Simulation summary

Formula  Symmetry  Case  Theory  Remark  Result
CuPtRhS4  Imma  -  r2SCAN  -  B/G 2.24; longitudinal elastic wave velocity (v_l) 5.24 km/s; speed of sound (transverse waves) 2.77 km/s; Debye-averaged speed of sound 3.10 km/s; Debye temperature 357 K; lower limit of lattice thermal conductivity 0.90 W/(m·K)
BaxCa1−xTiO3 (x = 0.5)/SrHfxGe1−xO3 (x = 0.25) interface, pseudomorphic on Ba0.5Ca0.5TiO3(001)  -  -  a dielectric-dependent hybrid + spin-orbit coupling  -  valence-band edge of the first layer above that of the second layer 0.257 eV; calculated bandgap of the first layer 3.390 eV; calculated bandgap of the second layer 4.563 eV
trigonal Nd2O3(01-11)/trigonal Pr2O3(01-11) stack  -  -  r2SCAN+rVV10 with HSE06 band edges  4f levels left out  valence-band edge of the film above that of the substrate 0.185 eV; conduction-band edge of the film above that of the substrate 0.262 eV
Ba2BiMnTe5  Cmc2_1  -  HSE06  -  calculated band gap in one spin channel 2.02 eV
BeCd2Te3  P3m1  -  M06-SX  -  calculated lowest direct bandgap 2.004 eV
ErAu3Al7  R-3c  -  r2SCAN  -  percentage lattice strain Δa/a at 1% volume dilatation 0.37; relative change in cell parameter c (%) for a relative volume change of 1% 0.25
Zr2Ti3Si4  P2_1/c  -  r2SCAN  -  CIE L* 75; CIELAB red-green coordinate a* 0.00; CIELAB b* 4; chroma C* 4
Hf6C4As  Cmcm  neutral point defect v_Hf, site 4c at 0 0.15 0.25, Hf-rich  r2SCAN  -  E_f 3.7 eV